First-principles data

nickel silicide (Ni9Si) (P-1) by DFT-r2SCAN => conventional cell volume 104.8 Å³, number of formula units Z 1
CuHfTaTe5 (P21/m) by r2SCAN+rVV10 => conventional cell volume (32 atoms) 921.0 Å³
zirconium nitride (Zr2N) (P42/mnm) by DFT (LDA) => conventional cell volume 92.50 Å³, number of atoms in the cell 6
Pt2Au (I4/mmm) by EAM (force field) => conventional cell volume (6 atoms) 94.63 Å³
NiAgCu2 intermetallic (I4/mmm) by optB88-vdW => conventional cell volume (Z = 2) 104.6 Å³
HfTiNb2Si4 (Pm) by DFT-PBEsol => conventional cell volume 122.7 Å³, number of atoms in the cell 8
Li2BiVO6 (P4/m) by DFT (LDA) => conventional cell volume 108.0 Å³, number of atoms in the cell 10, volume per atom 10.80 Å³
Fr2NaSbBr6 (Fm-3m) by r2SCAN+rVV10 => conventional cell volume 1438 Å³, number of atoms in the cell 40